[r²SCAN] magnesium selenate [Cmcm], O and Se on each other's sites, charge: 0 (remark: ends as another defect, in which an exchanged atom lies far from the site that it was given): close anti-site pair energy = 6.55 eV
[r²SCAN] La3ScO6 [Cmc21], La and Sc on each other's sites, charge: 0: close anti-site pair energy = 1.35 eV
[r²SCAN] C15b HfNi5, Hf and Ni on each other's sites, charge: 0: close anti-site pair energy = 2.02 eV
[r²SCAN] SrPdGa3 [Cmcm], Ga and Pd on each other's sites, charge: 0: close anti-site pair energy = 0.53 eV
[r²SCAN] CuPt-ordered Ga2AsP, As and Ga on each other's sites, charge: 0: close anti-site pair energy = 2.77 eV
[r²SCAN] Pd7Se4 [P21212], Pd and Se on each other's sites, charge: 0: close anti-site pair energy = 1.98 eV
[r²SCAN] γ-ZrNiH3, Ni and Zr on each other's sites, charge: 0 (remark: ends as another defect, in which an exchanged atom lies far from the site that it was given): close anti-site pair energy = 5.09 eV
[r²SCAN] Ba3Rh4Ge4 [I-43m], Ge and Rh on each other's sites, charge: 0: close anti-site pair energy = 1.92 eV
[r²SCAN] Mn5Si3-type Zr5Si3 [P63/mcm], Si and Zr on each other's sites, charge: 0: close anti-site pair energy = 4.86 eV